Computed values

[r2SCAN meta-GGA] Fe5Co (P4/mmm, No. 123): total magnetic moment per formula unit = 15.10 μB
[r2SCAN meta-GGA] Li2BeSiS4 (I-4, No. 82): total magnetic moment per formula unit = 0.00 μB
[r2SCAN meta-GGA] zirconium monogermanide (Cmcm, No. 63): total magnetic moment per formula unit = 0.00 μB
[DFT-LDA] TiAg3 (Pm-3m, No. 221) (remark: another spin order may be lower): total magnetic moment per formula unit = 2.00 μB